Calculated properties

crystal  symmetry  method  result
BiCrO3  R3c  r2SCAN meta-GGA  cell volume (hexagonal axes) 357.3 Å³; number of formula units Z 6
C2Ge2Hf3Sn  P3m1  PET-OMat-S (machine-learned potential)  cell volume 161.9 Å³; number of formula units Z 1; volume per atom 20.24 Å³